Simulation summary

MgZn2S3 (magnesium zinc sulfide) in No. 36, (100) surface plane by r²SCAN+rVV10 → surface semilocal electron affinity 3.34 eV, surface semilocal ionisation energy 6.66 eV
Ca2GdRuO6 (calcium gadolinium ruthenium oxide) in No. 12, (111) surface plane by r²SCAN+rVV10 (remark: about 1.1 eV less on a face of like energy) → surface semilocal electron affinity 4.09 eV, surface semilocal ionisation energy 5.19 eV
HgZn3S4 in Pmn21, (010) surface by r²SCAN+rVV10 → surface semilocal electron affinity 4.39 eV, surface semilocal ionisation energy 6.14 eV
NaHoTe2 in R-3m, (10-14) surface by r²SCAN+rVV10 (remark: about 1.8 eV less on a face of like energy; 4f levels left out) → surface semilocal electron affinity 3.52 eV, surface semilocal ionisation energy 4.97 eV
RbCrF6 in R-3, (11-20) surface by r²SCAN+rVV10 → surface semilocal electron affinity 7.56 eV, surface semilocal ionisation energy 8.22 eV